Q: What does rev-vdW-DF2 give for Bi4Se3Te3 (space group No. 12)?
A: The conventional cell volume (20 atoms) is 646.5 Å³ and the volume per atom is 32.32 Å³.

Task: estimate the r²SCAN result for Nb17V16Ge15 (space group No. 8).
Answer: cell volume V 1488 Å³ and number of atoms in the cell 96

Task: estimate the GGA-PBEsol result for ZnSe (space group No. 160).
Answer: conventional cell volume (hexagonal axes) 804.7 Å³ and number of formula units Z 18

Task: estimate the optB86b-vdW result for calciotantite (CaTa4O11).
Answer: volume of the unit cell 414.7 Å³ and number of formula units Z 2

Task: estimate the r²SCAN result for CsZnVO4 (space group No. 33).
Answer: unit cell volume (28 atoms) 513.2 Å³ and volume per atom 18.33 Å³

Q: What does r2SCAN+D3(BJ) give for SnPt3S8 (space group No. 12)?
A: The unit-cell volume (Z = 2) is 475.6 Å³.

Q: What does r²SCAN give for CuMn2S3 (space group No. 9)?
A: The volume of the conventional unit cell is 471.1 Å³, the number of formula units Z is 4 and the volume per atom is 19.63 Å³.

Q: What does GGA-PBEsol give for CaPdGa2Pb (space group No. 107)?
A: The volume of the conventional unit cell is 216.1 Å³ and the number of atoms in the cell is 10.

Task: estimate the GGA-PBEsol result for perovskite MgGeO3 (space group No. 62).
Answer: unit cell volume (Z = 4) 185.1 Å³ and volume per atom 9.253 Å³

Q: What does r2SCAN+rVV10 give for Tl5Se2Cl (space group P4/ncc)?
A: The cell volume is 937.6 Å³, the number of atoms in the cell is 32 and the volume per atom is 29.30 Å³.

Q: What does GGA-PBEsol give for SiO2 (space group No. 182)?
A: The volume of the unit cell (Z = 4) is 190.6 Å³.

Q: What does LDA give for Ge2Ga2S5 (space group No. 164)?
A: The unit cell volume (9 atoms) is 164.6 Å³.